rhombohedral IGZO (ZnInGaO4) in R3m, #160, substitutional Mg impurity at the Ga site by the study of a defect (r2SCAN, along one configuration coordinate) -> width of the defect's emission band at half its height, at 300 K 0.52 eV, defect's Huang-Rhys factor 11.9
Pb8Zr5Ti3O24 in Pm, In on Zr's site by the study of a defect (r2SCAN, along one configuration coordinate) -> width of the defect's emission band at half its height, at 300 K 0.56 eV, defect's Huang-Rhys factor 18.4
cubic stannic sulfide (SnS2) in Fd-3m, #227, substitutional In impurity at the Sn site by the study of a defect (r2SCAN, along one configuration coordinate) -> width of the defect's emission band at half its height, at 300 K 0.38 eV, defect's Huang-Rhys factor 18.4